Simulation summary

When SrGe2I6 (C2/m) is calculated with HSE06, the calculated layer band gap is 3.08 eV.